| compound | space group | theory | width of the spectral range with hyperbolic behavior [eV] | C* | L* value | color coordinate a* | CIELAB yellow-blue coordinate b* | smallest principal value of ħω_p [eV] |
|---|---|---|---|---|---|---|---|---|
| Hf7Ni3 | P63mc, no. 186 | r²SCAN | 0.00 | 4 | 79 | 2 | 3 | 1.58 |
| Mg8Pb | I4/mmm, no. 139 | r²SCAN | 0.00 | 0.0 | 95 | 0.00 | 0.0 | 6.22 |